crystal	symmetry	method	remark	result
PbGe3Se4	Pmn2_1	r2SCAN+rVV10	-	unit cell volume (16 atoms) 399.7 Å³
Na2SeO3	P321	PET-OMat-S (machine-learned potential)	-	unit cell volume 179.8 Å³; number of atoms in the cell 12
Zr2Si2TeSe	P4mm	SG4	doubtful: it relaxed to a cell whose proportions differ from the given one's by over 8%	unit cell volume 115.5 Å³; number of atoms in the cell 6
aurivilliusite (Hg2OI)	-	PET-MAD-S 1.6+D3(BJ) (machine-learned potential)	-	unit cell volume (Z = 8) 809.6 Å³